DFT results

* rhombohedral UScC2 (uranium scandium carbide) (R-3m, #166): r2SCAN meta-GGA net magnetic moment 0.00 μB per formula unit
* CsBrF (I4/mmm): r2SCAN+rVV10 net magnetic moment 0.00 μB per formula unit
* Cu13Se2S5 (P21): r2SCAN meta-GGA net magnetic moment 0.00 μB per formula unit
* MoSeS (P63mc): HSE06+D3 net magnetic moment 0.00 μB per formula unit
* Cu5Al5Pb2 (Cmmm): r2SCAN meta-GGA net magnetic moment 0.00 μB per formula unit
* monoclinic AgMnCl5 (silver manganese chloride) (Cc, #9): r2SCAN+U+rVV10 net magnetic moment 0.00 μB per formula unit
* Heusler Rh2MnGe: RPBE (remark: in its own antiferromagnetic order) net magnetic moment 0.00 μB per formula unit
* monoclinic Cr2MnCoP2 (chromium manganese cobalt phosphide) (P21/m, #11): r2SCAN meta-GGA net magnetic moment 0.00 μB per formula unit
* rhombohedral Mo-Tc compound Mo3Tc2 (R-3m, #166): r2SCAN+rVV10 net magnetic moment 0.00 μB per formula unit
* hexagonal ZnMoN2 (zinc molybdenum nitride) (P63mc, #186): r2SCAN meta-GGA net magnetic moment 0.00 μB per formula unit
* monoclinic Na2DyReO6 (sodium dysprosium rhenium oxide) (P21/c, #14): r2SCAN meta-GGA (remark: 4f moments left out) net magnetic moment 0.00 μB per formula unit
* monoclinic HfZrTaVTe8 (P2/m, #10): DFT-LDA net magnetic moment 0.00 μB per formula unit
* tetragonal LaPdMnGe2 (lanthanum palladium manganese germanide) (I-4m2, #119): HSE06 hybrid DFT net magnetic moment 4.27 μB per formula unit
* TlCoF4 (P4/nmm): r2SCAN+U net magnetic moment 0.00 μB per formula unit
* rhombohedral Mg2Ni3P (magnesium nickel phosphide) (R-3m, #166): DFT (PBE) net magnetic moment 0.00 μB per formula unit
* orthorhombic U-Pt-Zn compound UPtZn (Pnma, #62): r2SCAN meta-GGA (remark: the magnetic order is undecided) net magnetic moment 0.00 μB per formula unit
* wolframite-type nickel molybdate (P2/c, #13): PBEsol+U+SOC (remark: other calculations of this phase find no net moment) net magnetic moment 2.00 μB per formula unit
* orthorhombic Au-Hg compound Au2Hg (Immm, #71): r2SCAN+rVV10 net magnetic moment 0.00 μB per formula unit
* rhombohedral CrTcCl6 (chromium technetium chloride) (R-3, #148): r2SCAN+rVV10 net magnetic moment 1.00 μB per formula unit
* SrMnF6 (R-3m): PBEsol+U (remark: other calculations of this phase find no net moment) net magnetic moment 3.00 μB per formula unit
* Er4Cu(PO3)(C2O4)2(HPO3)3·8H2O (P1): r2SCAN meta-GGA (remark: 4f moments left out) net magnetic moment 0.00 μB per formula unit
* tetragonal Hf-Au compound HfAu2 (I4/mmm, #139): HSEsol net magnetic moment 0.23 μB per formula unit
* tetragonal Li-Cu-Al compound Li2Cu3Al (P4/mmm, #123): r2SCAN meta-GGA net magnetic moment 0.00 μB per formula unit
* orthorhombic Ta2Pt3Se8 (tantalum platinum selenide) (Pbam, #55): r2SCAN meta-GGA net magnetic moment 0.00 μB per formula unit
* RuOF (P41212): r2SCAN meta-GGA net magnetic moment 0.00 μB per formula unit
* orthorhombic Ni-Ru-Cu compound Ni14RuCu (Amm2, #38): r2SCAN meta-GGA net magnetic moment 11.41 μB per formula unit
* tetragonal KNa2BeF5 (potassium sodium beryllium fluoride) (I4/mcm, #140): r2SCAN meta-GGA net magnetic moment 0.00 μB per formula unit
* cubic thallium hexachlorostannate (Fm-3m, #225): r2SCAN meta-GGA net magnetic moment 0.00 μB per formula unit
* rhombohedral CdSnSe2 (cadmium tin selenide) (R-3m, #166): DFT (PBEsol) net magnetic moment 0.00 μB per formula unit
* trigonal RbMnPuO6 (rubidium manganese plutonium oxide) (P312, #149): r2SCAN meta-GGA net magnetic moment 4.00 μB per formula unit
* cubic La3TlH (lanthanum thallium hydride) (Pm-3m, #221): r2SCAN meta-GGA net magnetic moment 2.19 μB per formula unit
* Mn2PtNi (Pmmm): vdW-DF-cx (remark: other calculations of this phase find no net moment) net magnetic moment 8.68 μB per formula unit